crystal	symmetry	functional	cell volume (Z = 2) [Å³]	volume per atom [Å³]
Ca₃Ga₂As₄	Pnnm	r2SCAN	430.9	23.94